First-principles data

YOBr in P4/nmm / DFT (r2SCAN) / conventional cell volume: 126.6 Å³ / number of atoms in the cell: 6
antifluorite magnesium silicide / DFT (LDA) / cell volume: 245.3 Å³ / number of formula units Z: 4 / volume per atom: 20.44 Å³
Hf2FeAl3 in P6_3/mmc, hexagonal / DFT (r2SCAN) / cell volume: 197.0 Å³ / number of atoms in the cell: 12
ScHf5 in P-62m / BEEF-vdW / volume of the unit cell (6 atoms): 135.6 Å³
Ag2PdO2 in Immm, orthorhombic / rVV10 / cell volume V (Z = 2): 142.7 Å³ / volume per atom: 14.27 Å³
Sr2CuO2F in R-3m / r2SCAN+rVV10 / unit-cell volume (hexagonal axes): 323.2 Å³ / number of atoms in the cell: 18
CeAsOSe2 in P2_1/m, monoclinic / DFT (r2SCAN) / volume of the conventional unit cell (10 atoms): 222.6 Å³
BaCa3Pd in P63/mmc / PET-MAD-S 1.6 (machine-learned potential) / cell volume V: 397.5 Å³ / number of atoms in the cell: 10
Hg2CdTe3 in Imm2, orthorhombic / DFT-PBE / unit-cell volume (12 atoms): 440.8 Å³ / volume per atom: 36.73 Å³
Au2Ge in Fd-3m, cubic / DFT-PBE / unit cell volume (24 atoms): 482.0 Å³
tetraindium triselenide in Pnnm, orthorhombic / DFT-PBEsol / conventional cell volume: 756.6 Å³ / number of formula units Z: 4
YScGa6N8 in C2/m / DFT-PBEsol / unit-cell volume (Z = 2): 334.4 Å³
Pb3GeO in Pm-3m, cubic / DFT (r2SCAN) / cell volume V: 123.3 Å³ / number of atoms in the cell: 5
CuSnPTe in R3m, rhombohedral / DFT-PBEsol / unit cell volume (hexagonal axes, 12 atoms): 303.6 Å³
InGaPAs in Cm, monoclinic / DFT-PBEsol / unit cell volume (16 atoms): 381.8 Å³ / volume per atom: 23.86 Å³
SnCdGe2As4 in P1, triclinic / PET-OMat-S (machine-learned potential) / volume of the conventional unit cell: 642.9 Å³ / number of atoms in the cell: 24
CdHg5S6 in Pm, monoclinic / PET-OMat-S (machine-learned potential) / unit cell volume: 322.0 Å³ / number of formula units Z: 1
Gd2GeI2 in P-3m1, trigonal / r2SCAN+rVV10 / unit cell volume: 166.8 Å³ / number of atoms in the cell: 5 / volume per atom: 33.35 Å³
LiInSe2 in Pna21 / r2SCANh / unit cell volume: 420.6 Å³ / number of formula units Z: 4
Ge5SeTe4 in I4/mmm, tetragonal / PET-OMAD-S (machine-learned potential) / unit cell volume: 497.4 Å³ / number of formula units Z: 2 / volume per atom: 24.87 Å³
Zn2GaAl3 in C2/m, monoclinic / DFT (r2SCAN) / cell volume V: 188.5 Å³ / number of formula units Z: 2
Sc3BTl in Pm-3m, cubic / LAK / volume of the conventional unit cell (Z = 1): 105.8 Å³
MgTi2C in P6_3/mmc, hexagonal / r2SCAN-L / unit-cell volume (Z = 2): 122.6 Å³ / volume per atom: 15.32 Å³
NiAu3Al8 in Pm-3m / DFT-PBEsol / unit cell volume (Z = 1): 206.7 Å³
RbZn2Br5 in C2, monoclinic / DFT (r2SCAN) / cell volume V (16 atoms): 525.9 Å³
Hf3Rh3Si2Ge in P-6 / DFT-PBEsol / unit cell volume (9 atoms): 140.3 Å³
Au3SbO6 in Cmmm, orthorhombic / SevenNet-l3i5 (machine-learned potential) / conventional cell volume (20 atoms): 290.8 Å³ / volume per atom: 14.54 Å³
cubic elpasolite cesium sodium yttrium fluoride / DFT-PBEsol / unit-cell volume: 728.0 Å³ / number of atoms in the cell: 40
TiVGeC in P63mc / DFT (r2SCAN) / conventional cell volume: 99.92 Å³ / number of formula units Z: 2
TiNb2Mo3N6 in P3m1, trigonal / DFT-PBEsol / unit-cell volume (12 atoms): 120.1 Å³
orthorhombic stannous tungstate / HSEsol / cell volume: 320.9 Å³ / number of formula units Z: 4
Pt3Cu5 in Cmmm, orthorhombic / DFT (r2SCAN) / unit cell volume (16 atoms): 209.0 Å³ / volume per atom: 13.06 Å³